Computed values

PBEsol+DMFT run on cubic In1 Mn1 Nb6 [No. 200] finished: largest lasting moment of a d shell in the paramagnet = 0.792 μB, largest instantaneous moment of a d shell = 2.394 μB, mass enhancement of the quasiparticles = 1.281
PBEsol+DMFT run on trigonal C1 N4 Ta2 V3 [No. 156] finished: largest lasting moment of a d shell in the paramagnet = 0.201 μB, largest instantaneous moment of a d shell = 1.726 μB, mass enhancement of the quasiparticles = 1.252
PBEsol+DMFT run on monoclinic Se6 Sn2 V1 [No. 12] finished: largest lasting moment of a d shell in the paramagnet = 1.276 μB, largest instantaneous moment of a d shell = 2.071 μB, mass enhancement of the quasiparticles = 2.050
PBEsol+DMFT run on tetragonal Al2 Au1 Co2 Fe1 Ti2 [No. 115] finished: largest lasting moment of a d shell in the paramagnet = 0.718 μB, largest instantaneous moment of a d shell = 1.681 μB, mass enhancement of the quasiparticles = 1.876